First-principles data

Ta2ScC3 (Immm) / r2SCAN / interband part of Im ε(ω) at a photon energy of 0.5 eV 23 / interband part of Im ε(ω) at a photon energy of 0.75 eV 12 / interband part of Im ε(ω) at a photon energy of 1 eV 17 / interband part of Im ε(ω) at a photon energy of 1.25 eV 10 / interband part of Im ε(ω) at a photon energy of 1.5 eV 7.2 / interband part of Im ε(ω) at a photon energy of 2 eV 6.9
quadruple perovskite V4Cu3NaO12 / r2SCAN / interband part of Im ε(ω) at a photon energy of 3 eV 6.3 / interband part of Im ε(ω) at a photon energy of 5 eV 5.2
La8PSe4S3 (R-3m) / r²SCAN+rVV10 / interband part of Im ε(ω) at a photon energy of 3 eV 3.3 / interband part of Im ε(ω) at a photon energy of 5 eV 6.2
Mo7Nb3 (C2/m) / r2SCAN / interband part of Im ε(ω) at a photon energy of 3 eV 20 / interband part of Im ε(ω) at a photon energy of 5 eV 21
Sn2Pd8Hf (C2/m) / r2SCAN / interband part of Im ε(ω) at a photon energy of 0.5 eV 95 / interband part of Im ε(ω) at a photon energy of 0.75 eV 60 / interband part of Im ε(ω) at a photon energy of 1 eV 38 / interband part of Im ε(ω) at a photon energy of 1.25 eV 23 / interband part of Im ε(ω) at a photon energy of 1.5 eV 20 / interband part of Im ε(ω) at a photon energy of 2 eV 20
CuRh3Ca2As4 (P-4m2) / r2SCAN / interband part of Im ε(ω) at a photon energy of 0.5 eV 72 / interband part of Im ε(ω) at a photon energy of 0.75 eV 42 / interband part of Im ε(ω) at a photon energy of 1 eV 27 / interband part of Im ε(ω) at a photon energy of 1.25 eV 20 / interband part of Im ε(ω) at a photon energy of 1.5 eV 17 / interband part of Im ε(ω) at a photon energy of 2 eV 8.4
ZnPt2Sc3 (P-3m1) / r2SCAN / interband part of Im ε(ω) at a photon energy of 3 eV 6.0 / interband part of Im ε(ω) at a photon energy of 5 eV 11
VNb (Pm-3m) / r2SCAN / interband part of Im ε(ω) at a photon energy of 3 eV 21 / interband part of Im ε(ω) at a photon energy of 5 eV 15